Simulation summary

Q: What does PBEsol give for Zr3GeO8 [No. 65]?
A: The unit cell volume is 285.1 Å³ and the number of formula units Z is 2.

Q: What does PBEsol give for BaPbSn2O6 [P4/mmm]?
A: The unit cell volume (Z = 1) is 138.4 Å³.

Q: What does WC give for RbK2TlBr4 [No. 10]?
A: The unit cell volume (8 atoms) is 291.7 Å³ and the volume per atom is 36.46 Å³.

Task: estimate the r2SCAN result for HfONH [No. 62].
Answer: unit cell volume 147.8 Å³ and number of formula units Z 4

Q: What does MACE-MPA-0 (machine-learned potential) give for MoNi9Sb2 [No. 123]?
A: The unit cell volume is 151.9 Å³ and the number of atoms in the cell is 12.

Task: estimate the r2SCAN+rVV10 result for AuZn2Bi [No. 11].
Answer: unit cell volume (48 atoms) 970.6 Å³

Q: What does r2SCAN give for Li3Ga2 [No. 166]?
A: The unit cell volume (hexagonal axes) is 223.3 Å³, the number of atoms in the cell is 15 and the volume per atom is 14.88 Å³.

Q: What does vdW-DF-cx give for delta-TaN?
A: The unit cell volume is 84.32 Å³ and the number of atoms in the cell is 8.

Task: estimate the r2SCAN50 result for SrSn2As2 [C2/m].
Answer: unit cell volume 274.6 Å³ and number of atoms in the cell 10

Q: What does PBEsol give for Ru2Si [No. 62]?
A: The unit cell volume (Z = 4) is 154.4 Å³.

Q: What does r2SCAN give for V8N [P42/mnm]?
A: The unit cell volume (18 atoms) is 222.8 Å³.

Task: estimate the MACE-MPA-0 (machine-learned potential) result for IrCo4Ni3 [No. 156].
Answer: unit cell volume 93.23 Å³ and number of atoms in the cell 8

Q: What does r2SCAN give for TaCoZn2 [No. 225]?
A: The unit cell volume (Z = 4) is 221.1 Å³ and the volume per atom is 13.82 Å³.

Task: estimate the PBE+U result for YAgMnO4 [No. 57].
Answer: unit cell volume (28 atoms) 352.0 Å³

Q: What does MACE-MPA-0 (machine-learned potential) give for ZrSiO4 [No. 113]?
A: The unit cell volume is 125.4 Å³ and the number of formula units Z is 2.

Task: estimate the r2SCAN result for Na6BiTeF [No. 63].
Answer: unit cell volume 862.6 Å³ and number of atoms in the cell 36

Q: What does LDA give for LaPtNiZn [R3m]?
A: The unit cell volume (hexagonal axes, Z = 3) is 221.8 Å³.

Q: What does r2SCAN give for Zr6Ni16Si7 [No. 225]?
A: The unit cell volume (Z = 4) is 1478 Å³.

Task: estimate the r2SCAN result for NbNiCo4 [No. 216].
Answer: unit cell volume 287.9 Å³ and number of atoms in the cell 24

Q: What does r2SCAN give for MgNiO2 [No. 123]?
A: The unit cell volume is 36.73 Å³ and the number of atoms in the cell is 4.

Task: estimate the PBEsol result for La2MgN3 [No. 71].
Answer: unit cell volume (Z = 2) 187.4 Å³

Q: What does r2SCAN give for CsHgFCl2 [No. 11]?
A: The unit cell volume is 283.7 Å³ and the number of formula units Z is 2.

Q: What does r2SCAN give for Ti3C2N [Immm]?
A: The unit cell volume is 118.8 Å³ and the number of atoms in the cell is 12.

Q: What does AM05 give for calcite-type InBO3?
A: The unit cell volume (hexagonal axes, Z = 6) is 317.1 Å³.